Simulation summary

Task: estimate the PBE result for CoCu (#187).
Answer: volume of the conventional unit cell (Z = 1) 23.12 Å³

Q: What does LDA give for wurtzite indium nitride (#186)?
A: The volume of the conventional unit cell is 60.43 Å³ and the number of atoms in the cell is 4.

Task: estimate the r²SCAN+D3(BJ) result for As2O3 (C2).
Answer: volume of the conventional unit cell 167.1 Å³ and number of formula units Z 2

Q: What does r²SCAN give for InCuTiCl₆ (#149)?
A: The volume of the conventional unit cell is 236.7 Å³ and the number of formula units Z is 1.

Task: estimate the PBE result for Ba₃Pb₃Nb₄S₁₆ (#12).
Answer: volume of the conventional unit cell 1521 Å³ and number of formula units Z 2

Task: estimate the HSE06 result for RhAuCd₄ (#123).
Answer: volume of the conventional unit cell 134.7 Å³ and number of formula units Z 1

Q: What does r²SCAN give for Mn2Pt9Ag (P4/mmm)?
A: The volume of the conventional unit cell (Z = 1) is 182.3 Å³.

Q: What does PET-OMat-S (machine-learned potential) give for Y2ScAsN4 (Pmm2)?
A: The volume of the conventional unit cell (Z = 1) is 124.9 Å³.